Calculated properties

NbPt5Si (space group P4/mmm) by DFT (r2SCAN) → volume of the unit cell 108.9 Å³, number of formula units Z 1
cubic CeNiSn (space group F-43m, #216) by DFT-PBE → cell volume V (Z = 4) 273.1 Å³
orthorhombic Na<sub>2</sub>V<sub>3</sub>SeS<sub>6</sub> (space group Amm2, #38) by DFT (r2SCAN) → cell volume 437.8 Å³, number of formula units Z 2
orthorhombic CdSr<sub>2</sub>RhO<sub>5</sub> (space group Immm, #71) by vdW-DF2 → unit cell volume 280.0 Å³, number of formula units Z 2
monoclinic Co<sub>2</sub>Ge<sub>3</sub>O<sub>8</sub> (space group C2/m, #12) by hybrid DFT (HSE06) → unit-cell volume 271.2 Å³, number of formula units Z 2
hexagonal Tm<sub>6</sub>PtSi<sub>2</sub> (space group P-62m, #189) by DFT (r2SCAN) → unit-cell volume 214.3 Å³, number of atoms in the cell 9
cubic VCu (space group Pm-3m, #221) by DFT (r2SCAN) → volume of the conventional unit cell 25.26 Å³, number of formula units Z 1
monoclinic AgP<sub>3</sub>S<sub>6</sub> (space group P2/c, #13) by DFT (r2SCAN) → volume of the unit cell 465.4 Å³, number of atoms in the cell 20, volume per atom 23.27 Å³
hexagonal close-packed lithium metal by RPBE → unit cell volume (2 atoms) 41.17 Å³, volume per atom 20.59 Å³
tetragonal LiMg<sub>6</sub>GaO<sub>8</sub> (space group P4/mmm, #123) by CHGNet 0.3.0 (machine-learned potential) → volume of the unit cell 153.0 Å³, number of formula units Z 1
hexagonal Zr<sub>2</sub>NiAs<sub>2</sub> (space group P6<sub>3</sub>/mmc, #194) by PET-OMat-S (machine-learned potential) → conventional cell volume (10 atoms) 178.7 Å³
orthorhombic lutetium tellurate (Lu<sub>2</sub>TeO<sub>6</sub>) (space group Pnnm, #58) by hybrid DFT (HSE06) → cell volume (18 atoms) 259.7 Å³
monoclinic Ti<sub>5</sub>VC<sub>6</sub> (space group C2/m, #12) by DFT (LDA) → unit cell volume 227.0 Å³, number of atoms in the cell 24, volume per atom 9.460 Å³
orthorhombic ordered Mg<sub>0.5</sub>Zn<sub>0.5</sub>Se (space group Pmc2<sub>1</sub>, #26) by DFT (r2SCAN) → cell volume V 196.2 Å³, number of atoms in the cell 8
monoclinic BiMnSe<sub>2</sub>I (space group C2/m, #12) by DFT (r2SCAN) → conventional cell volume (20 atoms) 563.8 Å³
La4P2TeSe (space group P2/m) by r2SCAN+rVV10 → volume of the unit cell 233.8 Å³, number of formula units Z 1, volume per atom 29.22 Å³